Computed values

At the r2SCAN level, Ge$_{3}$C (P-4m2) shows a unit cell volume (4 atoms) of 67.91 Å³. At the optB88-vdW level, hexagonal titanium diboride shows a unit cell volume (Z = 1) of 25.73 Å³. At the r2SCAN level, BaMoF$_{6}$ (R-3m) shows a unit cell volume (hexagonal axes, Z = 3) of 358.5 Å³. According to PBE, NdAsS (Pnma) has a unit cell volume (12 atoms) of 274.3 Å³. At the r2SCAN level, Ni2TaAl (Fm-3m) shows a unit cell volume (16 atoms) of 209.1 Å³. At the r2SCAN level, Pt$_{2}$Cu$_{2}$Zn (R-3m) shows a unit cell volume (hexagonal axes) of 204.1 Å³ and a number of formula units Z of 3. At the MACE-MPA-0 (machine-learned potential) level, VRuN$_{2}$ (P-6) shows a unit cell volume of 117.3 Å³, a number of atoms in the cell of 12 and a volume per atom of 9.774 Å³. According to r2SCAN, PbCu$_{4}$Au$_{3}$O$_{12}$ (Im-3) has a unit cell volume (Z = 2) of 420.0 Å³ and a volume per atom of 10.50 Å³. At the r2SCAN level, Ti$_{2}$PdZn (I4/mmm) shows a unit cell volume of 123.4 Å³ and a number of atoms in the cell of 8. According to PET-OMat-S (machine-learned potential), Cd$_{4}$S$_{3}$Se (Amm2) has a unit cell volume (16 atoms) of 432.8 Å³. At the r2SCAN+rVV10 level, Mg$_{2}$Al$_{2}$Te$_{2}$S$_{3}$ (P-3m1) shows a unit cell volume (Z = 1) of 215.9 Å³. According to r2SCAN, Ag31Cu15Hg2(PO4)16 (P1) has a unit cell volume (Z = 1) of 1649 Å³. At the r2SCAN+rVV10 level, Mg$_{4}$LaZn (P4/mmm) shows a unit cell volume of 138.2 Å³, a number of formula units Z of 1 and a volume per atom of 23.04 Å³. At the PBE+U level, SrScFeO4 (P212121) shows a unit cell volume of 411.9 Å³ and a number of atoms in the cell of 28. According to r2SCAN+rVV10, half-Heusler TiPtGe (F-43m) has a unit cell volume of 208.6 Å³ and a number of atoms in the cell of 12. According to r2SCAN, Mo$_{2}$Zn$_{9}$Ga$_{3}$ (P-3m1) has a unit cell volume of 221.1 Å³ and a number of formula units Z of 1. According to PBE, dicopper telluride (Cu$_{2}$Te) (I4$_{1}$/amd) has a unit cell volume (12 atoms) of 250.4 Å³. At the HSE06+D3(BJ) level, TiWSSe$_{3}$ (P3m1) shows a unit cell volume (6 atoms) of 114.6 Å³. At the PBE level, chalcopyrite AgInSe2 (I-42d) shows a unit cell volume (Z = 4) of 461.5 Å³. According to PBE+D3, C15 ZrMo2 (Fd-3m) has a unit cell volume of 427.9 Å³ and a number of atoms in the cell of 24. According to PET-OMat-S (machine-learned potential), NbW$_{6}$Al (R-3m) has a unit cell volume (hexagonal axes) of 389.8 Å³, a number of atoms in the cell of 24 and a volume per atom of 16.24 Å³. According to r2SCAN+U, Sr$_{2}$InMoO$_{6}$ (I4/mmm) has a unit cell volume of 269.2 Å³, a number of atoms in the cell of 20 and a volume per atom of 13.46 Å³. According to r2SCAN+rVV10, AgAu2I3 (Cmc21) has a unit cell volume of 779.3 Å³ and a number of atoms in the cell of 24. At the PET-OMAD-S (machine-learned potential) level, BaCu (P63/mmc) shows a unit cell volume (8 atoms) of 271.0 Å³ and a volume per atom of 33.88 Å³. According to PBE, D0a NbNi$_{3}$ has a unit cell volume (8 atoms) of 99.20 Å³ and a volume per atom of 12.40 Å³. At the r2SCAN level, RaMg$_{2}$N$_{2}$ (I4/mcm) shows a unit cell volume of 389.0 Å³ and a number of formula units Z of 4. At the PBEsol level, Cr$_{4}$GeC$_{2}$As (P-6m2) shows a unit cell volume of 86.95 Å³, a number of atoms in the cell of 8 and a volume per atom of 10.87 Å³. At the optB88-vdW level, WMoTe$_{3}$S (P3m1) shows a unit cell volume of 148.0 Å³ and a number of formula units Z of 1. At the r2SCAN+rVV10 level, SnSb$_{2}$Te$_{4}$ (R-3m) shows a unit cell volume (hexagonal axes) of 682.7 Å³, a number of atoms in the cell of 21 and a volume per atom of 32.51 Å³. According to r2SCAN, MgZnSe2 (P3m1) has a unit cell volume of 97.99 Å³, a number of atoms in the cell of 4 and a volume per atom of 24.50 Å³. According to r2SCAN+U, Li$_{3}$V(PO$_{4}$)$_{2}$ (P-1) has a unit cell volume of 135.0 Å³, a number of atoms in the cell of 14 and a volume per atom of 9.640 Å³. At the MACE-MPA-0 (machine-learned potential) level, Mo2Ir (I4/mmm) shows a unit cell volume of 92.07 Å³ and a number of atoms in the cell of 6.